We ran DFT (PBEsol) on Gd_Nb (site 2 of 2) in β-BiNbO₄ (sublattice concentration 1/4) and found that its M_tot per cell is 7 μ_B and its highest spin magnetic moment among all atomic sites is 6.742 μ_B.
When Sc-site Hg (site 1 of 4) in Sc4HfTiO10 in #8 (1 of 12 replaced) is calculated with N12, the M_tot per cell is 1 μ_B and the highest spin magnetic moment among all atomic sites is 0.277 μ_B.
When neutral Mo_Te (site 2 of 4) in Mo1 Te2 in P-6m2, no. 187 (48-atom supercell) is calculated with hybrid DFT (HSE06) (remark: doubtful), the M_tot per cell is 0.500 μ_B and the highest spin magnetic moment among all atomic sites is 0.618 μ_B.
When Mn substituting for Fe in Fr3FeF6 in Fm-3m (1 in 4) is calculated with r2SCAN+rVV10, the M_tot per cell is 19 μ_B and the highest spin magnetic moment among all atomic sites is 4.168 μ_B.
We ran DFT (r2SCAN) on Pb_In (next to 3 As and 1 Sb) in ordered In₀.₂₅Al₀.₇₅As₀.₁₂₅Sb₀.₈₇₅ in P3m1, no. 156 (sublattice concentration 1/6) (remark: doubtful) and found that its M_tot per cell is 0.250 μ_B and its highest spin magnetic moment among all atomic sites is 0.027 μ_B.
When Ag_Y in scheelite-type YVO₄ (sublattice concentration 1/4) is calculated with EV93, the M_tot per cell is 1.99 μ_B and the highest spin magnetic moment among all atomic sites is 0.597 μ_B.
We ran optB88-vdW on Zn substituting for Al (site 1 of 2) in In3AlO6 in R-3 (1 in 4) and found that its M_tot per cell is 1 μ_B and its highest spin magnetic moment among all atomic sites is 0.105 μ_B.